According to DFT (r2SCAN), Mo4 Ta3 Ti1 (space group P4/mmm) has an incompressibility of 222 GPa.
At the DFT-PBEsol level, Ga1 In1 N2 (space group P3m1) shows an incompressibility of 154 GPa.